Computed values

Calculations on monoclinic O4Se3Yb4 (C2/m, No. 12) with r2SCAN meta-GGA yield a conventional cell volume of 389.4 Å³ and a number of atoms in the cell of 22.